Computed values

crystal	symmetry	system	method	remark	result
ScTi2In3	Cmmm, orthorhombic	-	r²SCAN	-	cell volume per atom 20.1 A^3/atom
TlOH	R3m	-	HSE06	-	theoretical band gap 2.45 eV
amorphous Si90B10 oxide	-	-	r²SCAN	a learned potential made the glass	low-frequency dielectric constant 3.630
A15 Ta3Sn	-	-	r²SCAN	-	ρ(300 K) 150.0 μΩ-cm
CCTO (calcium copper titanate)	-	T/K = 600	r²SCAN	-	50% thermal conductivity accumulation frequency 107 1/cm; 90% thermal conductivity accumulation frequency 312 1/cm
Sr3ZnSb2O9	P-3m1	holes	HSE06 + spin-orbit coupling	-	300 K Seebeck coefficient when doped to 1e+18 carriers per cubic centimeter 740 μV/K; 300 K Seebeck coefficient when doped to 1e+19 carriers per cubic centimeter 542 μV/K; 300 K Seebeck coefficient when doped to 1e+20 carriers per cubic centimeter 346 μV/K; 300 K Seebeck coefficient when doped to 1e+21 carriers per cubic centimeter 161 μV/K
V2MoO6	P42/mnm, tetragonal	(001) face, thickness t = 12.3 Å	HSEsol	-	density of electronic states g(E) within roughly 0.2 eV on either side of the Fermi level 0.099 states/eV per atom; spin polarization near EF 98.23 %; maximum atom-resolved spin moment 1.513 Bohr magnetons
Re6C2N	Cmcm, orthorhombic	dilute Cu dopant	r²SCAN	-	E_sol(Cu) 2.28 eV; enthalpy of solution of Cu at saturation 2.62 eV; Cu solute misfit volume ΔV -0.9 Å3; excess of the dissolution enthalpy at saturation over its element-referenced value 0.34 eV
SrPt(PO4)2	C2/c, monoclinic	-	r²SCAN	-	mean Bader charge on strontium atoms 1.73 e; mean Bader charge on platinum atoms 1.82 e; mean Bader charge on phosphorus atoms 3.86 e; mean Bader charge on oxygen atoms -1.41 e
CrSn(SO4)2	C2/m, monoclinic	-	r2SCAN+U	has imaginary modes	wavenumber of the most imaginary phonon mode -71 1/cm; highest phonon frequency ω_max 1277 1/cm; frequency of the uppermost LO branch as q → 0 1275 1/cm
CsPd2Te3	P-3m1, trigonal	-	r2SCAN+rVV10	-	first-neighbor distance r(Pd–Te) 2.63 Å; first-neighbor distance r(Cs–Pd) 3.53 Å
Y2TiRuSi2	P-4m2, tetragonal	-	r²SCAN	-	stiffness matrix element C11 143 GPa; stiffness matrix element C12 100 GPa; stiffness matrix element C13 71.2 GPa; stiffness matrix element C33 170 GPa; stiffness matrix element C44 67.8 GPa; stiffness matrix element C66 80.7 GPa
GaAl3P3Sb	P3m1, trigonal	-	r²SCAN	-	cell volume per atom 22.5 A^3/atom
MgCd2SSe2	Immm, orthorhombic	(010) face, thickness t = 11.0 Å	HSE06	-	E_surf 0.27 J m⁻²
Sr3Al2Ge4	C2/m, monoclinic	-	r²SCAN	-	aluminum 3p occupation number per atom 2.5; aluminum 3p band centre (filled states only, Fermi level at zero) -3.38 eV; germanium 4s occupation number per atom 1.4; germanium 4s band centre (filled states only, Fermi level at zero) -9.21 eV; germanium 4p occupation number per atom 3.3; germanium 4p band centre (filled states only, Fermi level at zero) -3.16 eV
CH6CaN2O10Re2	P-1	-	r2SCAN+rVV10	-	bulk modulus B0 22 GPa
TiNiPd3	C2/m, monoclinic	-	r²SCAN	-	volume-specific absorption cross-section σ_abs/V of a small sphere in H₂O (400–700 nm) 9.2 μm²/μm³; volume-specific absorption cross-section σ_abs/V of a small sphere in H₂O (700–1350 nm) 3.5 μm²/μm³
Sr2YAlTe5	Cmc21	-	r2SCAN+rVV10	-	bulk modulus B0 35 GPa
GaPoBr	P21/c, monoclinic	Br_i	r2SCAN+rVV10 with HSE06 band edges	-	ε(+/0) − Ev 0.97 eV; Ec − ε(+/0) 1.23 eV; ε(0/-) − Ev 0.99 eV; Ec − ε(0/-) 1.20 eV
Al2SbAs	P-4m2, tetragonal	hole carriers	HSE06 + spin-orbit coupling	-	300 K Seebeck coefficient when doped to 1e+18 carriers per cubic centimeter 367 μV/K; 300 K Seebeck coefficient when doped to 1e+19 carriers per cubic centimeter 199 μV/K; 300 K Seebeck coefficient when doped to 1e+20 carriers per cubic centimeter 101 μV/K; 300 K Seebeck coefficient when doped to 1e+21 carriers per cubic centimeter 35 μV/K
Au8Sn3	C2/m, monoclinic	-	r²SCAN	-	theoretical band gap 0.00 eV
HfTa2Nb2	R-3m, rhombohedral	-	r²SCAN	-	hafnium 5d density of states at the Fermi energy per eV per hafnium atom 1.02; tantalum 5d density of states at the Fermi energy per eV per tantalum atom 1.10; niobium 4d density of states at the Fermi energy per eV per niobium atom 1.27
SrLaCuGa	F-43m	-	HSE06	-	lowest optical phonon frequency at Γ (imaginary shown as negative) 66.26 1/cm
VRh2Zn	P4/mmm, tetragonal	-	r²SCAN	-	CIE L* 82; a* -1; b* value 2; C* value in CIELAB color space 2